First-principles data

CaCrO₃ (space group Pnma) was studied in r2SCAN+U, where its volume of the conventional unit cell equals 209.4 Å³, its number of formula units Z equals 4 and its volume per atom equals 10.47 Å³.